{"compound": "amorphous 56.8ZrO2–24.9TiO2–9.5Ga2O3–8.9Al2O3 (mol%)", "method": "r2SCAN+rVV10", "remark": "a learned potential made the glass", "minimum thermal conductivity κ_min at 300 K from the Cahill model [W m⁻¹ K⁻¹]": 1.2, "Cahill–Pohl κ_min(T → ∞) [W m⁻¹ K⁻¹]": 1.4, "longitudinal acoustic velocity [km s⁻¹]": 6.17, "shear wave velocity [km s⁻¹]": 3.32}